Computed values

When La2CuRuO6 [P-1] is calculated with r²SCAN+U, the number of electrons in occupied 4d states per Ru atom is 5.8, the occupied Ru 4d band center relative to the valence band maximum is -4.00 eV, the number of electrons in occupied 2p states per O atom is 4.9 and the occupied O 2p band center relative to the valence band maximum is -4.01 eV.